First-principles data

1. cubic ZnTe, tellurium antisite on the zinc site (Te_Zn), in the growth regime where the defect forms most readily: r2SCAN+rVV10 with HSE06 band edges formation energy in the +2 charge state with the Fermi level at the valence band maximum 1.08 eV, formation energy in the +1 charge state with the Fermi level at the valence band maximum 1.19 eV, formation energy in the 0 charge state with the Fermi level at the valence band maximum 1.85 eV, formation energy in the -1 charge state with the Fermi level at the valence band maximum 3.07 eV, formation energy in the -2 charge state with the Fermi level at the valence band maximum 4.55 eV
2. RuAsP (Pmn21), phosphorus-site germanium (Ge_P), in the growth regime where the defect forms most readily: r2SCAN with HSE06 band edges formation energy in the 0 charge state with the Fermi level at the valence band maximum 1.18 eV, formation energy in the -1 charge state with the Fermi level at the valence band maximum 1.19 eV
3. Ba2InSbO6 (Fm-3m), Si on Sb's site, in the growth that favours it most: r2SCAN with HSE06 band edges (remark: further charges may be stable) formation energy in the 0 charge state with the Fermi level at the valence band maximum 3.42 eV, formation energy in the -1 charge state with the Fermi level at the valence band maximum 4.77 eV
4. zinc-blende CdTe (F-43m), Cr on Cd's site, in the growth that favours it most: r2SCAN+rVV10 with HSE06 band edges formation energy in the +2 charge state with the Fermi level at the valence band maximum 0.92 eV, formation energy in the +1 charge state with the Fermi level at the valence band maximum 0.49 eV, formation energy in the 0 charge state with the Fermi level at the valence band maximum 0.88 eV, formation energy in the -1 charge state with the Fermi level at the valence band maximum 2.14 eV
5. Sr4Bi2O (I4/mmm), O vacancy, in the growth that favours it most: r2SCAN+rVV10 with HSE06 band edges (remark: further charges may be stable; By its imaginary polar vibration the perfect crystal would distort at 0 K, and these numbers are for the undistorted form) formation energy in the +2 charge state with the Fermi level at the valence band maximum -0.61 eV, formation energy in the +1 charge state with the Fermi level at the valence band maximum -0.81 eV, formation energy in the 0 charge state with the Fermi level at the valence band maximum 0.31 eV
6. frankdicksonite (BaF2), interstitial barium (Ba_i), in the growth regime where the defect forms most readily: r2SCAN with HSE06 band edges (remark: further charges may be stable) formation energy in the +2 charge state with the Fermi level at the valence band maximum -10.75 eV, formation energy in the +1 charge state with the Fermi level at the valence band maximum -3.71 eV
7. BaSi7N10 (Pc), barium-site potassium (K_Ba), in the growth regime where the defect forms most readily: r2SCAN with HSE06 band edges (remark: further charges may be stable) formation energy in the 0 charge state with the Fermi level at the valence band maximum 1.71 eV, formation energy in the -1 charge state with the Fermi level at the valence band maximum 2.75 eV
8. wurtzite AlN (P63mc), Ta on Al's site, in the growth that favours it most: r2SCAN with HSE06 band edges formation energy in the +2 charge state with the Fermi level at the valence band maximum -3.42 eV, formation energy in the +1 charge state with the Fermi level at the valence band maximum 0.04 eV, formation energy in the 0 charge state with the Fermi level at the valence band maximum 4.18 eV, formation energy in the -1 charge state with the Fermi level at the valence band maximum 9.66 eV, formation energy in the -2 charge state with the Fermi level at the valence band maximum 15.29 eV, formation energy in the -3 charge state with the Fermi level at the valence band maximum 21.48 eV
9. monoclinic SF6, missing fluorine atom (v_F), 4i site, fractional coordinates 0.07, 0, 0.29, growth regime where this defect forms most readily: r2SCAN+rVV10 with HSE06 band edges formation energy in the +1 charge state with the Fermi level at the valence band maximum -1.97 eV, formation energy in the 0 charge state with the Fermi level at the valence band maximum 1.22 eV, formation energy in the -1 charge state with the Fermi level at the valence band maximum 7.84 eV
10. ZnInPS (R3m), interstitial hydrogen (H_i), in the growth regime where the defect forms most readily: r2SCAN with HSE06 band edges formation energy in the +1 charge state with the Fermi level at the valence band maximum 0.85 eV, formation energy in the -1 charge state with the Fermi level at the valence band maximum 3.03 eV
11. MgAl2O4 spinel (Fd-3m), Al on Mg's site, in the growth that favours it most: r2SCAN with HSE06 band edges (remark: further charges may be stable) formation energy in the +1 charge state with the Fermi level at the valence band maximum -5.08 eV, formation energy in the 0 charge state with the Fermi level at the valence band maximum 2.01 eV
12. ZnInAsTe (R3m), indium-site tin (Sn_In), in the growth regime where the defect forms most readily: r2SCAN+rVV10 with HSE06 band edges formation energy in the +1 charge state with the Fermi level at the valence band maximum -0.45 eV, formation energy in the 0 charge state with the Fermi level at the valence band maximum 0.56 eV
13. moissanite-6H (SiC), missing silicon atom (v_Si), 2b site at fractional coordinates 1/3, 2/3, 0.17, optimal growth conditions for forming this defect: r2SCAN with HSE06 band edges formation energy in the +2 charge state with the Fermi level at the valence band maximum 3.10 eV, formation energy in the +1 charge state with the Fermi level at the valence band maximum 4.54 eV, formation energy in the 0 charge state with the Fermi level at the valence band maximum 6.99 eV, formation energy in the -1 charge state with the Fermi level at the valence band maximum 8.38 eV, formation energy in the -2 charge state with the Fermi level at the valence band maximum 10.98 eV, formation energy in the -3 charge state with the Fermi level at the valence band maximum 13.99 eV
14. AgMg2InSe4 (I-42m), magnesium-site aluminum (Al_Mg), in the growth regime where the defect forms most readily: r2SCAN+rVV10 with HSE06 band edges formation energy in the +1 charge state with the Fermi level at the valence band maximum -1.04 eV, formation energy in the 0 charge state with the Fermi level at the valence band maximum 1.14 eV, formation energy in the -1 charge state with the Fermi level at the valence band maximum 4.00 eV
15. Cu4CdZnSn2S8 (P-42m), cadmium-site lithium (Li_Cd), in the growth regime where the defect forms most readily: r2SCAN with HSE06 band edges formation energy in the 0 charge state with the Fermi level at the valence band maximum 0.76 eV, formation energy in the -1 charge state with the Fermi level at the valence band maximum 0.82 eV
16. pyrite-type SnO2 (Pa-3), missing tin atom (v_Sn), in the growth regime where the defect forms most readily: r2SCAN with HSE06 band edges (remark: further charges may be stable) formation energy in the -2 charge state with the Fermi level at the valence band maximum 12.61 eV, formation energy in the -3 charge state with the Fermi level at the valence band maximum 14.74 eV, formation energy in the -4 charge state with the Fermi level at the valence band maximum 16.84 eV